Task: estimate the r2SCAN+rVV10 result for Y5C2I9 [P21/c].
Answer: number of electrons in occupied 4d states per Y atom 1.9, number of electrons in occupied 2p states per C atom 3.3, number of electrons in occupied 5p states per I atom 5.3 and centre of gravity of the occupied I 5p states with respect to the top of the valence band -2.93 eV

Task: estimate the r2SCAN with HSE06 band edges result for H in an interstitial position (Hᵢ) in Cd₂GeSiP₄ [I4̄] (defect formation energy minimized over growth conditions).
Answer: formation energy (charge +1, Fermi level at VBM) 0.54 eV and formation energy (charge -1, Fermi level at VBM) 3.19 eV

Q: What does r2SCAN meta-GGA give for TaWAl₆ [P4/mmm]?
A: The interband imaginary permittivity ε″ at 3 eV is 25 and the interband imaginary permittivity ε″ at 5 eV is 13.

Q: What does r2SCAN+rVV10 give for FrCmTe₄ [P4/nbm]?
A: The convex hull distance ΔE_hull is 0.0 meV atom⁻¹, the density is 7.09 g/cc, the total magnetic moment is 0.00 μB per formula unit and the formation energy per atom including spin-orbit coupling is -1.050 eV atom⁻¹.

Task: estimate the r2SCAN meta-GGA result for BaCaZnS₃ [Cmcm].
Answer: averaged LO-phonon energy E_LO 30 meV

Task: estimate the r2SCAN meta-GGA result for SrTb₂O₄ [Pnma] (T = 300 K).
Answer: 50% quantile of the κ_L-weighted phonon frequency distribution 58 cm⁻¹ and 90% quantile of the κ_L-weighted phonon frequency distribution 145 cm⁻¹

Q: What does DFT (PBEsol) give for YSc₄Ni₅ [P4/mmm]?
A: The volume per atom is 15.9 Å^3/atom.

Q: What does r2SCAN+U give for Ca₂Co(BO₃)₂ [C2/m]?
A: The ΔE to next VB (same spin) is 0.05 eV.

Q: What does r2SCAN meta-GGA give for Hf₃Cu₄Ge₂ [P6̄2m]?
A: The real dielectric function ε_1(633 nm) is 9.5 and the ε_2 at 633 nm is 21.

Q: What does r2SCAN meta-GGA give for Sc₆SiBi₂ [P6̄2m]?
A: The D(E_F) is 0.77 per eV per atom.

Task: estimate the r2SCAN meta-GGA result for ScMg₂TiCu₄ [P4/mmm].
Answer: average Bader charge of Sc 1.49 e, average Bader charge of Mg 1.55 e, average Bader charge of Ti 1.27 e and average Bader charge of Cu -1.47 e

Q: What does DFT-LDA give for NiAs-type AlAs [P63/mmc] (+2% uniaxial strain along [0001], other dimensions held)?
A: The frequency of the lowest Γ-point optical mode (negative values denote imaginary frequencies) is 149.8 cm⁻¹.

Task: estimate the r2SCAN meta-GGA result for CaPd2As2 [I4/mmm].
Answer: nearest-neighbour As–As distance 2.45 angstrom, minimum Pd–As interatomic distance 2.53 angstrom and minimum Ca–As interatomic distance 3.28 angstrom

Task: estimate the r2SCAN+SOC result for holes in LiGe [I4₁/a] (remark: The undoped crystal's own electrons and holes change the coefficient by 10 μV/K or more up to 10²⁰ per cm³ at 300 K, up to 10²⁰ at 600 K and up to 10²⁰ at 900 K, and the second set's often at heavier doping and lower temperature too. Those values, of which some even have their sign reversed, hang on the overlap, and on giving electrons and holes the same relaxation time. r2SCAN can close a real gap. HSE06 gives these bands no gap).
Answer: peak relaxation-time-normalized power factor at 300 K 4.8 ×10¹⁰ W/(m K² s), peak relaxation-time-normalized power factor at 600 K 19 ×10¹⁰ W/(m K² s) and peak relaxation-time-normalized power factor at 900 K 36 ×10¹⁰ W/(m K² s)

Task: estimate the r2SCAN meta-GGA result for MgCdSi₂P₄ [I4̄].
Answer: hole effective mass (harmonic mean over directions) 0.373 m₀, G_Hill 40.78 GPa, Hill Young's modulus E_H 105.0 GPa, highest Gamma-point phonon wavenumber of the calculated cell 480.4 cm⁻¹, mixing energy relative to MgSiP₂ and CdSiP₂ in the I4̄2d structure -2.321 meV atom⁻¹ and ν_H 0.287

Task: estimate the r2SCAN+rVV10 result for Sb2Te3 on Mo0.5W0.5Se2.
Answer: areal binding energy 15.89 meV/Å², interlayer distance d 3.616 angstrom and interface dipole energy 0.011 eV